| Compound | Space group | System | Theory | Wire-grid polarisation extinction ratio for 248 nm light [dB] | Wire-grid polarizer transmittance at 248 nm [%] |
|---|---|---|---|---|---|
| CdIrO6Sr3 | #167 | - | Meep, on r²SCAN with the gap of HSE06 | 7.7 | 73 |
| MgN3Ti2 | #71 | - | Meep, on r²SCAN | 39.3 | 43 |
| CN3Zr6 | #146 | gap: HSE06, wavelength: 248, period: 100, width: 30, height: 210 | Meep, on r²SCAN | 55.8 | 31 |